cubic Mo6GeSi (space group Pm-3) was studied in r²SCAN, where its spectral reflectance R(λ) at 450 nm equals 60 %, its spectral reflectance R(λ) at 550 nm equals 58 %, its spectral reflectance R(λ) at 633 nm equals 58 % and its spectral reflectance R(λ) at 650 nm equals 58 %.
tetragonal Sr2Au3In4Ga (space group P-4m2) was studied in r²SCAN, where its spectral reflectance R(λ) at 450 nm equals 48 %, its spectral reflectance R(λ) at 550 nm equals 66 %, its spectral reflectance R(λ) at 633 nm equals 70 % and its spectral reflectance R(λ) at 650 nm equals 70 %.
Within r²SCAN, tetragonal Sc3ZrPt12 (space group P4/mmm) is found to have a spectral reflectance R(λ) at 450 nm of 61 %, a spectral reflectance R(λ) at 550 nm of 59 %, a spectral reflectance R(λ) at 633 nm of 57 % and a spectral reflectance R(λ) at 650 nm of 57 %.
orthorhombic La5Al2 (space group Ibam) was studied in r²SCAN, where its spectral reflectance R(λ) at 450 nm equals 64 %, its spectral reflectance R(λ) at 550 nm equals 66 %, its spectral reflectance R(λ) at 633 nm equals 64 % and its spectral reflectance R(λ) at 650 nm equals 64 %.
hexagonal RhNb3Se6 (space group P6_322) was studied in r²SCAN, where its spectral reflectance R(λ) at 450 nm equals 39 %, its spectral reflectance R(λ) at 550 nm equals 39 %, its spectral reflectance R(λ) at 633 nm equals 38 % and its spectral reflectance R(λ) at 650 nm equals 37 %.
Within r²SCAN, orthorhombic CaAg2ZnGa (space group Imm2) is found to have a spectral reflectance R(λ) at 450 nm of 68 %, a spectral reflectance R(λ) at 550 nm of 80 %, a spectral reflectance R(λ) at 633 nm of 75 % and a spectral reflectance R(λ) at 650 nm of 74 %.
Within r²SCAN, trigonal CaAlSi2 (space group P-3m1) is found to have a spectral reflectance R(λ) at 450 nm of 46 %, a spectral reflectance R(λ) at 550 nm of 42 %, a spectral reflectance R(λ) at 633 nm of 42 % and a spectral reflectance R(λ) at 650 nm of 41 %.
Within r²SCAN, cubic TaRuRhCu (space group F-43m) is found to have a spectral reflectance R(λ) at 450 nm of 57 %, a spectral reflectance R(λ) at 550 nm of 52 %, a spectral reflectance R(λ) at 633 nm of 50 % and a spectral reflectance R(λ) at 650 nm of 53 %.
cubic NiHf2S4 (space group Fd-3m) was studied in r²SCAN, where its spectral reflectance R(λ) at 450 nm equals 27 %, its spectral reflectance R(λ) at 550 nm equals 28 %, its spectral reflectance R(λ) at 633 nm equals 41 % and its spectral reflectance R(λ) at 650 nm equals 44 %.
Within r²SCAN, Ti8PtAu3 (space group P4/mmm) is found to have a spectral reflectance R(λ) at 450 nm of 57 %, a spectral reflectance R(λ) at 550 nm of 60 %, a spectral reflectance R(λ) at 633 nm of 58 % and a spectral reflectance R(λ) at 650 nm of 60 %.
Within r²SCAN, orthorhombic TaNbP (space group Pnma) is found to have a spectral reflectance R(λ) at 450 nm of 52 %, a spectral reflectance R(λ) at 550 nm of 55 %, a spectral reflectance R(λ) at 633 nm of 56 % and a spectral reflectance R(λ) at 650 nm of 56 %.
Within r2SCAN+rVV10, tetragonal La5SbTe4 (space group I4/mmm) is found to have a spectral reflectance R(λ) at 450 nm of 22 %, a spectral reflectance R(λ) at 550 nm of 21 %, a spectral reflectance R(λ) at 633 nm of 22 % and a spectral reflectance R(λ) at 650 nm of 22 %.
tetragonal MnZn2Ga (space group I4/mmm) was studied in r²SCAN, where its spectral reflectance R(λ) at 450 nm equals 63 %, its spectral reflectance R(λ) at 550 nm equals 61 %, its spectral reflectance R(λ) at 633 nm equals 51 % and its spectral reflectance R(λ) at 650 nm equals 50 %.
Within r²SCAN, HoPtBi (space group F-43m) is found to have a spectral reflectance R(λ) at 450 nm of 53 %, a spectral reflectance R(λ) at 550 nm of 49 %, a spectral reflectance R(λ) at 633 nm of 49 % and a spectral reflectance R(λ) at 650 nm of 49 %.
orthorhombic Ba2PdCuSn4 (space group Amm2) was studied in r²SCAN, where its spectral reflectance R(λ) at 450 nm equals 41 %, its spectral reflectance R(λ) at 550 nm equals 46 %, its spectral reflectance R(λ) at 633 nm equals 47 % and its spectral reflectance R(λ) at 650 nm equals 48 %.
Within r²SCAN, cubic inverse Heusler Mn2RhGa is found to have a spectral reflectance R(λ) at 450 nm of 46 %, a spectral reflectance R(λ) at 550 nm of 42 %, a spectral reflectance R(λ) at 633 nm of 46 % and a spectral reflectance R(λ) at 650 nm of 47 %.